Calculations on cubic Ba2NF (space group No. 227) with r2SCAN shifted to the HSE06 gap yield a long-wavelength index of refraction of 2.18, an electronic part of the relative permittivity (εel) of 4.76, a refractive index at 589 nm of 2.45, an E_onset (direct absorption, α = 1/μm) of 2.17 eV, a theoretical absorption edge offset above Eg of 0.42 eV and an E_onset (direct absorption, α = 10/μm) of 3.01 eV.
Calculations on orthorhombic Y2Se2S (space group No. 71) with r2SCAN+rVV10 shifted to the HSE06 gap yield a theoretical absorption edge offset above Eg of 0.67 eV, an E_onset (direct absorption, α = 10/μm) of 2.95 eV, a direct contribution to the absorption coefficient at 589 nm of 0.00 per μm and a photovoltaic efficiency limit of a 0.5 μm film from direct optical transitions of 9.0 %.
With r2SCAN, we obtain for tetragonal Ca2Pd2AgAu5 (space group No. 127) an average QTAIM atomic volume of Ca of 13.0 Å³, an average QTAIM atomic volume of Pd of 18.0 Å³, an average QTAIM atomic volume of Ag of 19.0 Å³ and an average QTAIM atomic volume of Au of 22.6 Å³.
With r2SCAN, we obtain for rhombohedral Cu2ZnSi (space group No. 166) a Cu 3d partial density of states at the Fermi level per eV per Cu atom of 0.079, a Zn 3d partial density of states at the Fermi level per eV per Zn atom of 0.006 and a Si 3p partial density of states at the Fermi level per eV per Si atom of 0.23.
With HISS, we obtain for La4MoSbSe2 (space group P2/m) a density of states within about 0.2 eV of the Fermi energy of 0.151 states/eV per atom, a spin polarisation near the Fermi level of -24.21 % and a highest spin magnetic moment among all atomic sites of 0.938 μ_B.
Calculations on HfRh on AlN(0001) with r2SCAN with HSE06 band edges (remark: this method failed its lab check) yield a Schottky barrier height for electrons of 2.56 eV and a Schottky barrier height for holes of 3.05 eV.
Calculations on electrons in beta-TeI (space group C2/m) with r2SCAN with spin–orbit coupling (remark: The undoped crystal's own electrons and holes change the coefficient by 10 μV/K or more up to 10¹⁹ per cm³ at 900 K, and the second set's often at heavier doping and lower temperature too. Those values hang on the gap, and on giving electrons and holes the same relaxation time. r2SCAN usually makes a gap too narrow) yield a thermoelectric power at 600 K and a carrier density of 1e+18 cm⁻³ of -570 uV/K, a thermoelectric power at 600 K and a carrier density of 1e+19 cm⁻³ of -377 uV/K, a thermoelectric power at 600 K and a carrier density of 1e+20 cm⁻³ of -182 uV/K and a thermoelectric power at 600 K and a carrier density of 1e+21 cm⁻³ of -42 uV/K.
With r2SCAN, we obtain for cubic Ba2GaSn6 (space group No. 225) a N(EF) with SOC of 0.40 per eV per atom.
With r2SCAN with HSE06 band edges, we obtain for Cl replacing O in pyrite-type magnesium dioxide a (0/1+) CTL above the VBM of 2.03 eV, a (0/1+) CTL below the CBM of 4.33 eV, a (1-/0) CTL above the VBM of 3.39 eV and a (1-/0) CTL below the CBM of 2.96 eV.
Calculations on holes in MgCdSeS (space group R3m) with r2SCAN with spin–orbit coupling yield a highest power factor normalised by the relaxation time at 600 K with a Seebeck coefficient of magnitude no less than 100 microvolts per K of 17 ×10¹⁰ W/(m K² s).
Calculations on orthorhombic Ba2Sn (space group No. 62) with r2SCAN yield a convex hull distance ΔE_hull of 0.0 meV per atom, a cohesion energy of 3.21 eV per atom, a ρ_calc of 4.90 g/cc and an E_form (SOC) of -0.771 eV per atom.
Calculations on TaNbInC (space group P-6m2) with PBEsol yield a lowest q = 0 optical phonon frequency ν_opt (minus sign if imaginary) of 60.11 cm⁻¹, a phonon-induced electrical resistivity parallel to the basal plane at 300 K of 16.47 μΩ-cm, a 300 K lattice-scattering resistivity along c of 35.49 μΩ-cm, a λe-ph of 0.328 and an electron mean free path (EMFP) at 300 K of 7.661 nm.